Simulation summary

1. NdMgAsO in P4/nmm, #129: r2SCAN+rVV10 unit cell volume 155.8 Å³, number of atoms in the cell 8